First-principles data

At the r2SCAN meta-GGA level, the 155Gd Mössbauer spectrum of GdFeC2 (Amm2) shows an isomer shift against a source in SmPd3 (Gd) of 0.54 mm/s, a quadrupole coupling (Gd) of -2.11 mm/s, a field gradient Vzz (Gd) of -4.80 ×10²¹ V/m² and a field gradient's asymmetry (Gd) of 0.83. According to r2SCAN meta-GGA, the 155Gd Mössbauer spectrum of Rb7GdFe6O2(PO4)8 (P-1) has an isomer shift against a source in SmPd3 (Gd) of 0.54 mm/s, a quadrupole coupling (Gd) of -2.83 mm/s, a field gradient Vzz (Gd) of -6.43 ×10²¹ V/m² and a field gradient's asymmetry (Gd) of 0.96.